{"compound": "amorphous La57Ta37Ba6 oxide", "method": "r2SCAN+rVV10", "remark": "a learned potential made the glass", "mass density ρ_m [g/cm^3]": 7.044, "elastic modulus (E) [GPa]": 81.662, "⟨CN_cation⟩": 6.714, "mean bond length ⟨d⟩ [Å]": 2.354, "ΔE_form [eV/atom]": -3.508}
{"compound": "amorphous Al88Y6.4Ni5.6", "method": "r2SCAN", "remark": "a learned potential made the glass", "dens. [g/cm^3]": 3.16}
{"compound": "amorphous As7S69Se24", "method": "r2SCAN+rVV10", "remark": "a learned potential made the glass", "mass density ρ_m [g/cm^3]": 2.715, "elastic modulus (E) [GPa]": 10.426, "mean number of nearest neighbours": 2.060, "mean bond length ⟨d⟩ [Å]": 2.172, "ΔE_form [eV/atom]": 0.080}
{"compound": "Au1 Ga1 Ti2", "space_group": "#139", "method": "r2SCAN", "mass per unit volume [g/cm^3]": 9.24, "energy above the convex hull of competing phases [meV/atom]": -13, "E_coh per atom [eV/atom]": 4.42, "DOS at the Fermi level [per eV per atom]": 0.53}
{"compound": "Al3 Mg1 P5 Si1", "space_group": "#20", "method": "r2SCAN+rVV10", "mass per unit volume [g/cm^3]": 2.33, "energy above the convex hull of competing phases [meV/atom]": 16, "E_coh per atom [eV/atom]": 4.19}
{"compound": "La1 N2 Sc1", "space_group": "#129", "method": "r2SCAN", "mass per unit volume [g/cm^3]": 5.62, "E_coh per atom [eV/atom]": 6.08}
{"compound": "Al4 Nb2 Sc1", "space_group": "#139", "method": "PBEsol", "mass per unit volume [g/cm^3]": 4.583, "avg. NN distance r_NN [Å]": 2.705, "unit-cell parameter a [Å]": 6.736, "cell parameter along the c axis [Å]": 5.409, "average Sc-site bond length (20 nearest neighbors) [Å]": 3.346}
{"compound": "Al4 Si2 W1", "space_group": "#63", "method": "PBEsol", "mass per unit volume [g/cm^3]": 5.17, "energy above the convex hull of competing phases [meV/atom]": 193, "DOS at the Fermi level [per eV per atom]": 0.33}
{"compound": "MgCrVF6", "space_group": "Pmn21", "method": "r2SCAN", "mass per unit volume [g/cm^3]": 3.63, "energy above the convex hull of competing phases [meV/atom]": 48, "E_coh per atom [eV/atom]": 4.85}
{"compound": "a-TaAlZrOx (Ta:Al:Zr = 39:37:24)", "method": "r2SCAN+rVV10", "remark": "a learned potential made the glass", "dens. [g/cm^3]": 5.94}
{"compound": "a-BAlSiOx (B:Al:Si = 38:32:30)", "method": "r2SCAN+rVV10", "remark": "a learned potential made the glass", "mass density ρ_m [g/cm^3]": 2.237, "elastic modulus (E) [GPa]": 56.040, "⟨CN_cation⟩": 3.709, "mean bond length ⟨d⟩ [Å]": 1.606, "ΔE_form [eV/atom]": -2.845}
{"compound": "F1 K1 Nb4 O5", "space_group": "#123", "method": "r2SCAN", "mass per unit volume [g/cm^3]": 5.83, "energy above the convex hull of competing phases [meV/atom]": -22, "E_coh per atom [eV/atom]": 6.33, "DOS at the Fermi level [per eV per atom]": 0.18}
{"compound": "Ru4 Sc3 Sn1", "space_group": "#229", "method": "PBEsol", "mass per unit volume [g/cm^3]": 8.62, "energy above the convex hull of competing phases [meV/atom]": -30, "DOS at the Fermi level [per eV per atom]": 0.69}
{"compound": "Ir2 La2 Ni1", "space_group": "#71", "method": "r2SCAN", "mass per unit volume [g/cm^3]": 11.40, "energy above the convex hull of competing phases [meV/atom]": 43, "E_coh per atom [eV/atom]": 5.97, "DOS at the Fermi level [per eV per atom]": 0.43}
{"compound": "a-As–Te (12 at.% As and 88 at.% Te)", "method": "r2SCAN+rVV10", "remark": "a learned potential made the glass", "mass density ρ_m [g/cm^3]": 5.657, "elastic modulus (E) [GPa]": 18.780, "mean number of nearest neighbours": 2.323, "mean bond length ⟨d⟩ [Å]": 2.791, "ΔE_form [eV/atom]": 0.127}
{"compound": "Mn3 Sn1", "space_group": "#225", "method": "r2SCAN", "mass per unit volume [g/cm^3]": 7.20, "energy above the convex hull of competing phases [meV/atom]": 39, "E_coh per atom [eV/atom]": 3.25, "DOS at the Fermi level [per eV per atom]": 0.75}